Simulation summary

PBEsol+DMFT run on MoNa2Br6 (space group R-3), [11-20] axis strained uniaxially by -1.5% finished: electronic heat capacity coefficient γ = 110.97 mJ/(mol K²)
PBEsol+DMFT run on VTaSi (100) surface (space group P4/nmm), 5.3-Å-thick slab finished: electronic heat capacity coefficient γ = 6.951 mJ/(mol K²)
PBEsol+DMFT run on WNb2C2Si (space group P63/mmc) finished: electronic heat capacity coefficient γ = 7.626 mJ/(mol K²)
PBEsol+DMFT run on Ni5Pt2 (001) surface (space group C2/m), 11.3-Å-thick slab finished: electronic heat capacity coefficient γ = 85.82 mJ/(mol K²)
PBEsol+DMFT run on Ti2TaHfO8 (space group C2/m) finished: electronic heat capacity coefficient γ = 36.19 mJ/(mol K²)
PBEsol+DMFT run on NbAgAu3 (space group Cm) finished: electronic heat capacity coefficient γ = 15.045 mJ/(mol K²)
PBEsol+DMFT run on AgCo (space group P4/nmm) finished: electronic heat capacity coefficient γ = 46.08 mJ/(mol K²)
PBEsol+DMFT run on Ta3V (space group P4/mmm) finished: electronic heat capacity coefficient γ = 18.464 mJ/(mol K²)